GGA-PBEsol predicts that ScGaTa2O8 (Cm) has a volume of the unit cell (Z = 2) of 313.8 Å³.
r²SCAN+SOC gives HfZr2B2 (C2/m) a cell volume V (Z = 2) of 169.1 Å³ and a volume per atom of 16.91 Å³.
optB86b-vdW predicts that GeBi2Se2Te2 (I-4m2) has a unit cell volume of 435.3 Å³ and a number of atoms in the cell of 14.
r²SCAN+rVV10 predicts that ordered Ba0.2Sr0.8O (R-3m) has a unit cell volume (hexagonal axes) of 1055 Å³ and a number of atoms in the cell of 60.
r2SCAN meta-GGA predicts that Hf3B2Bi (P63/mmc) has a unit cell volume of 210.7 Å³, a number of atoms in the cell of 12 and a volume per atom of 17.56 Å³.
r2SCAN meta-GGA gives SrGa2O4 (P21/c) a unit-cell volume (Z = 8) of 803.6 Å³.
r2SCAN meta-GGA gives BeB2 (P63mc) a unit cell volume (Z = 2) of 39.18 Å³ and a volume per atom of 6.530 Å³.
MACE-MPA-0 (machine-learned potential) predicts that Sr2GaO3H (I4mm) has a unit cell volume (14 atoms) of 198.4 Å³.
r²SCAN+D4 predicts that CuSiO3·H2O (R-3) has a cell volume V (hexagonal axes, Z = 18) of 1416 Å³.
r²SCAN+U predicts that LiGdTi2O6 (P21/m) has a cell volume V of 216.4 Å³ and a number of atoms in the cell of 20.
r²SCAN+rVV10 predicts that GeSiSe4 (P21/c) has a unit cell volume of 1401 Å³, a number of formula units Z of 8 and a volume per atom of 29.19 Å³.
r²SCAN+rVV10 predicts that wurtzite-derived Zn2SbN3 (Cmc21) has a conventional cell volume of 307.0 Å³ and a number of formula units Z of 4.
GGA-PBE predicts that U4Ru7Si6 (Im-3m) has a unit cell volume (Z = 2) of 547.7 Å³.
GGA-PBE predicts that TiNbN2 (Imma) has a unit cell volume of 331.2 Å³, a number of formula units Z of 8 and a volume per atom of 10.35 Å³.
SevenNet-l3i5 (machine-learned potential) predicts that In2PN (R3m) has a unit-cell volume (hexagonal axes) of 246.6 Å³ and a number of formula units Z of 3.
BEEF-vdW gives Hf2NbC3 (C2/m) a volume of the conventional unit cell of 145.0 Å³ and a number of atoms in the cell of 12.